We ran DFT-r2SCAN on GaO4Ta [Imm2] and found that its volume of the unit cell (48 atoms) is 523.3 Å³.
We ran PET-OMat-S (machine-learned potential) on Ir4AgCu [Amm2] and found that its cell volume V is 175.7 Å³ and its number of atoms in the cell is 12.
We ran MACE-MPA-0 (machine-learned potential) on AsGaN2 [P3m1] and found that its unit cell volume is 62.52 Å³, its number of formula units Z is 1 and its volume per atom is 15.63 Å³.
When LiMgO4V [Cmcm] is calculated with DFT-r2SCAN, the unit cell volume (Z = 4) is 299.6 Å³ and the volume per atom is 10.70 Å³.
We ran DFT-PBEsol on Au4Li3 [Immm] and found that its cell volume (14 atoms) is 212.2 Å³.
When Sc2N3 [P-3m1] is calculated with PET-OMat-S (machine-learned potential), the cell volume is 58.39 Å³ and the number of formula units Z is 1.
When CdO6Sn2Zn [R3] is calculated with SevenNet-l3i5 (machine-learned potential), the volume of the conventional unit cell (hexagonal axes) is 381.9 Å³ and the number of formula units Z is 3.
When AsCoI2Sc2 [P3m1] is calculated with r²SCAN+rVV10, the unit cell volume is 150.7 Å³ and the number of atoms in the cell is 6.
We ran DFT (LDA) on O2SnZn [P4mm] and found that its volume of the unit cell is 64.44 Å³, its number of formula units Z is 1 and its volume per atom is 16.11 Å³.
When AsBa4Bi3Cd2 [Cm] is calculated with DFT-r2SCAN, the volume of the conventional unit cell (20 atoms) is 769.2 Å³.
When Cd3Ga3V [R-3m] is calculated with r²SCAN+SOC, the volume of the unit cell (hexagonal axes, Z = 3) is 393.4 Å³.
When alpha-Ti is calculated with GFN1-xTB (tight binding), the unit cell volume is 36.52 Å³ and the number of atoms in the cell is 2.